First-principles data

With DFT (r2SCAN), we obtain for orthorhombic EuH₂K₃O₁₀Si₃ [Pnma, #62] a ΔE_hull of 0.0 meV/atom, a cohesive energy per atom of 5.31 eV atom⁻¹ and a ρ of 3.21 g/cm³.
Calculations on rhombohedral Cr₂O₆SnZn [R3, #146] with r2SCAN+U yield a ΔE_hull of 104 meV/atom, a ρ of 6.08 g/cm³ and a DFT+SOC formation energy of -2.066 eV atom⁻¹.
With r2SCAN+rVV10, we obtain for RbCeZnSe3 [Cmcm] a ΔE_hull of 7 meV/atom, a cohesive energy per atom of 4.11 eV atom⁻¹ and a ρ of 4.89 g/cm³.
With r2SCAN+rVV10, we obtain for tetragonal ordered PbTe₀.₇₅S₀.₂₅ [P4/mmm, #123] a ΔE_hull of 47 meV/atom, a cohesive energy per atom of 3.36 eV atom⁻¹, a ρ of 7.98 g/cm³ and a DFT+SOC formation energy of -0.396 eV atom⁻¹.
Calculations on MnF2 [Pa-3] with r2SCAN+U yield a ΔE_hull of 8 meV/atom and a ρ of 4.28 g/cm³. Experimentally, MnF2 (P42/mnm) has a density of 3.98 g/cm³ (single crystal).
With DFT (r2SCAN), we obtain for tetragonal Ag₂BInSe₄ [I4̄, #82] a ΔE_hull of 32 meV/atom, a cohesive energy per atom of 3.38 eV atom⁻¹ and a ρ of 5.81 g/cm³.
With DFT (r2SCAN), we obtain for monoclinic Al₂MnS₂Se₂ [C2, #5] a ΔE_hull of 5 meV/atom, a cohesive energy per atom of 4.17 eV atom⁻¹ and a ρ of 3.35 g/cm³.
With DFT (r2SCAN), we obtain for rhombohedral DyLa₃O₆ [R3̄, #148] (remark: 4f levels left out) a ΔE_hull of 6 meV/atom and a ρ of 6.41 g/cm³.
Calculations on BaAgScS3 [Pnma] with DFT (r2SCAN) yield a ΔE_hull of 22 meV/atom, a cohesive energy per atom of 4.75 eV atom⁻¹ and a ρ of 4.61 g/cm³.
Calculations on VCl2F [C2/m] with r2SCAN+U+rVV10 yield a ΔE_hull of 0.0 meV/atom and a ρ of 3.01 g/cm³.
With DFT (r2SCAN), we obtain for orthorhombic AmO₉P₃ [C222₁, #20] a ΔE_hull of 0.0 meV/atom, a cohesive energy per atom of 5.51 eV atom⁻¹, a ρ of 4.55 g/cm³ and a DFT+SOC formation energy of -2.600 eV atom⁻¹.
With r2SCAN+rVV10, we obtain for hexagonal Rb₂Te₂ [P6̄2m, #189] a ΔE_hull of 31 meV/atom, a cohesive energy per atom of 2.67 eV atom⁻¹, a ρ of 3.79 g/cm³ and a DFT+SOC formation energy of -0.997 eV atom⁻¹.